formula & symmetry & method & remark & result \\
\hline
Mg3HgS3Se & Amm2 & PBEsol+U & - & unit-cell volume 385.2 Å³; number of formula units Z 2 \\
Ba2Al3Si & P-6m2 & r2SCAN+SOC & - & unit-cell volume 178.4 Å³; number of atoms in the cell 6; volume per atom 29.74 Å³ \\
B4PAs2Sb & R3m & PBEsol & - & unit-cell volume (hexagonal axes, 24 atoms) 337.8 Å³; volume per atom 14.08 Å³ \\
monoclinic TaNbP$_2$ (tantalum niobium phosphide) & No. 7 & PET-MAD-S 1.6 (machine-learned potential) & - & unit-cell volume (8 atoms) 126.9 Å³ \\
monoclinic LaPdSi$_3$ (lanthanum palladium silicide) & No. 10 & r2SCAN & - & unit-cell volume (Z = 2) 193.7 Å³; volume per atom 19.37 Å³ \\
trigonal MgZnSe$_2$ (magnesium zinc selenide) & No. 156 & SevenNet-0 (machine-learned potential) & - & unit-cell volume 101.3 Å³; number of formula units Z 1 \\
monoclinic Ti$_3$WAl$_4$ intermetallic & No. 5 & r2SCAN & - & unit-cell volume 252.0 Å³; number of formula units Z 2 \\
MgPtO3 & R3c & r2SCAN+D3(BJ) & - & unit-cell volume (hexagonal axes) 312.0 Å³; number of formula units Z 6 \\
Ag5Sn & R32 & PET-OMAD-S (machine-learned potential) & - & unit-cell volume (hexagonal axes, Z = 3) 315.1 Å³; volume per atom 17.51 Å³ \\
Mg5Cu2O7 & C2/m & r2SCAN & doubtful & unit-cell volume (Z = 2) 260.2 Å³; volume per atom 9.293 Å³ \\
rock-salt tin monotelluride & - & rev-vdW-DF2 & - & unit-cell volume 259.2 Å³; number of formula units Z 4 \\
orthorhombic SiGe & No. 45 & Tersoff (force field) & - & unit-cell volume 313.6 Å³; number of formula units Z 8 \\
L12 TiPd$_3$ & - & EAM (force field) & - & unit-cell volume 62.91 Å³; number of formula units Z 1 \\
In4GaP3Sb2 & R3m & WC & - & unit-cell volume (hexagonal axes) 851.4 Å³; number of formula units Z 3 \\
Sc3IrAl3Si2 & P-62m & r2SCAN & - & unit-cell volume 153.5 Å³; number of atoms in the cell 9 \\
tetragonal Sc$_2$RhIn intermetallic & No. 123 & r2SCAN & - & unit-cell volume 78.32 Å³; number of formula units Z 1 \\
tetragonal Ge$_8$S$_3$Se$_4$Te & No. 123 & PET-OMat-S (machine-learned potential) & - & unit-cell volume (16 atoms) 359.2 Å³; volume per atom 22.45 Å³ \\
Ta2NbPt3Al6 & Cmmm & PET-OMat-S (machine-learned potential) & - & unit-cell volume 377.8 Å³; number of formula units Z 2; volume per atom 15.74 Å³ \\
monoclinic YHf$_3$N$_5$ (yttrium hafnium nitride) & No. 8 & r2SCAN & - & unit-cell volume 261.2 Å³; number of atoms in the cell 18 \\
tetragonal BaMoS$_4$ (barium molybdenum sulfide) & No. 88 & PBEsol & - & unit-cell volume (Z = 4) 652.1 Å³ \\
MgCdZnSe3 & P3m1 & MACE-MPA-0 (machine-learned potential) & - & unit-cell volume 162.1 Å³; number of atoms in the cell 6 \\
rhombohedral Pb$_2$TeI$_2$ & No. 166 & optB88-vdW & - & unit-cell volume (hexagonal axes, 15 atoms) 618.8 Å³ \\
trigonal Ca$_2$GdO$_3$ (calcium gadolinium oxide) & No. 164 & MACE-MPA-0 (machine-learned potential) & not the ground state & unit-cell volume 88.98 Å³; number of atoms in the cell 6 \\
Ti2HgSn & Pmmm & PET-OMat-S (machine-learned potential) & - & unit-cell volume 76.21 Å³; number of atoms in the cell 4 \\
rhombohedral Zr$_9$Ta$_3$Pd$_{32}$Al$_{14}$ intermetallic & No. 160 & r2SCAN & - & unit-cell volume (hexagonal axes) 2765 Å³; number of formula units Z 3 \\
Ga3PAs2 & P3m1 & PET-MAD-S 1.6 (machine-learned potential) & - & unit-cell volume (Z = 1) 131.6 Å³ \\
tetragonal YSc$_2$InN$_4$ (yttrium scandium indium nitride) & No. 139 & r2SCAN & - & unit-cell volume 202.4 Å³; number of formula units Z 2 \\
orthorhombic V$_3$Rh$_5$ intermetallic & No. 38 & r2SCAN & - & unit-cell volume 215.8 Å³; number of atoms in the cell 16 \\
tetragonal Ti$_3$Ag$_2$Ga intermetallic & No. 123 & PET-OMAD-S (machine-learned potential) & - & unit-cell volume (Z = 1) 94.97 Å³; volume per atom 15.83 Å³ \\
trigonal TiSTe & No. 164 & r2SCAN+rVV10 & - & unit-cell volume 137.3 Å³; number of formula units Z 2 \\
trigonal Co$_2$Al intermetallic & No. 164 & r2SCAN & - & unit-cell volume 68.76 Å³; number of atoms in the cell 6 \\
tetragonal Hf$_2$NbSi (hafnium niobium silicide) & No. 123 & rSCAN & - & unit-cell volume 73.45 Å³; number of formula units Z 1 \\